Computed values

With LDA, we obtain for HfSeTe (P-3m1) a unit cell volume of 154.5 Å³ and a number of formula units Z of 2. Calculations on wurtzite InN (P6_3mc) with PBEsol yield a conventional cell volume (4 atoms) of 62.11 Å³. With HSEsol, we obtain for SiI4 (Pa-3) a volume of the conventional unit cell of 1761 Å³ and a number of atoms in the cell of 40. Calculations on SrCu (P6_3/mmc) with HSE06 yield a volume of the unit cell of 257.9 Å³ and a number of atoms in the cell of 8. Calculations on Mg4PdBi (C2/c) with r²SCAN yield a volume of the conventional unit cell (Z = 4) of 549.6 Å³. With PET-MAD-S 1.6 (machine-learned potential), we obtain for HfMoTi2N4 (Pmm2) a unit cell volume of 80.40 Å³ and a number of atoms in the cell of 8. Calculations on MgPuF6 (C2/m) with r²SCAN+U yield a volume of the conventional unit cell of 268.2 Å³, a number of atoms in the cell of 16 and a volume per atom of 16.76 Å³. With PBEsol, we obtain for SrTiF6 (Fm-3m) a volume of the conventional unit cell of 624.8 Å³, a number of formula units Z of 4 and a volume per atom of 19.52 Å³. With r²SCAN+D3(BJ), we obtain for BiSeCl (P6_3mc) a conventional cell volume (Z = 2) of 178.3 Å³. Calculations on rock-salt ZnTe (Fm-3m) with rSCAN yield a conventional cell volume of 187.3 Å³ and a number of formula units Z of 4. Calculations on InGa6P4As3 (R3m) with PET-OMat-S (machine-learned potential) yield a unit cell volume (hexagonal axes, Z = 3) of 961.2 Å³. With r²SCAN, we obtain for Ti4MnRu3 (P4/mmm) a unit cell volume of 115.1 Å³, a number of atoms in the cell of 8 and a volume per atom of 14.39 Å³. With HSE06, we obtain for CuTaW3O12 (P-1) a unit-cell volume of 428.7 Å³, a number of formula units Z of 2 and a volume per atom of 12.61 Å³. Calculations on K2NaRhI4Br2 (C2/m) with r²SCAN yield a cell volume V (20 atoms) of 756.4 Å³. With PBE, we obtain for W2AlN3 (P3m1) a volume of the conventional unit cell (12 atoms) of 138.0 Å³. Calculations on AgHF2 (R-3m) with PBE yield a volume of the unit cell (hexagonal axes) of 179.9 Å³ and a number of atoms in the cell of 12. Calculations on AlNb3 (Immm) with MACE-MPA-0 (machine-learned potential) yield a unit cell volume (8 atoms) of 141.4 Å³. Calculations on Pt7Zn (Fm-3m) with BEEF-vdW yield a volume of the conventional unit cell of 501.7 Å³ and a number of formula units Z of 4. With r²SCAN, we obtain for Pb4AsI5 (C2/m) a unit cell volume of 805.3 Å³ and a number of formula units Z of 2. Calculations on rhombohedral Bi (R-3m) with PBE yield a unit cell volume (hexagonal axes) of 221.2 Å³ and a number of atoms in the cell of 6. Calculations on HgSb2O6 (P-31m) with HSE06 yield a unit cell volume (Z = 1) of 119.5 Å³. With r²SCAN, we obtain for Na4CuMn5O10 (C2/m) a unit cell volume of 435.6 Å³ and a number of atoms in the cell of 40. With r²SCAN, we obtain for SnPb2Si13 (P-42m) a unit cell volume of 366.6 Å³ and a number of formula units Z of 1. With r²SCAN+D3(BJ)-ATM, we obtain for Mg2Cd2CaZnSe6 (Cm) a cell volume V (Z = 2) of 660.4 Å³ and a volume per atom of 27.52 Å³.